Within r2SCAN meta-GGA, Co4Pt3 [I4/mmm] is found to have a mean Bader basin volume (Co) of 10.5 Å³ and a mean Bader basin volume (Pt) of 16.0 Å³. TiN (001) deposited on B-type pentoxide-structured Ta2O5 (111) was studied in r²SCAN+rVV10 (remark: this method failed a lab check: a work of adhesion's change between two substrates), where its work of separation equals 1.34 J/m², its work of adhesion (at most twice the metal's surface energy) equals 1.34 J/m² and its contact angle equals 104 degrees. Within r2SCAN meta-GGA, Mg8RuSn2 [Immm] is found to have an elastic constant (C55) of 16.3 GPa and an elastic constant (C66) of 50.3 GPa. CaLaRhAu [Amm2] was studied in r2SCAN meta-GGA, where its field gradient Vzz (Ca) equals 0.27 ×10²¹ V/m², its field gradient's asymmetry (Ca) equals 0.62, its quadrupole coupling size (Ca) equals 0.265 MHz and its highest NQR line (Ca) equals 0.055 MHz. Within DFT-LDA, SrCdAsI [R-3m] (ε_biax = +2% in the (0001) plane) is found to have an energy relative to the unstrained cell of 5.706 meV/atom and a mean in-plane stress, positive in tension of 1.439 GPa. Within r²SCAN+U, SrCo2(PO4)2 [P-1] is found to have an elastic constant (C44) of 32.3 GPa, an elastic constant (C55) of 33.6 GPa, an elastic constant (C66) of 31.6 GPa, an elastic constant (C14) of -11.6 GPa, an elastic constant (C15) of -0.8 GPa and an elastic constant (C16) of -2.2 GPa. Within r2SCAN meta-GGA, a (101)-oriented BaSr3Ti4O12 surface [P4/mmm] (O (out of TiO2) termination above Sr (out of SrO), O (out of TiO2), Sr (out of SrO), TiO2 and SrO, from the bulk band edges) is found to have a surface electron affinity of 2.2 eV. Within r2SCAN meta-GGA, NbNiCu [P-6m2] is found to have a permittivity at 633 nm (ε1) of 7.2 and a permittivity at 633 nm (ε2) of 26.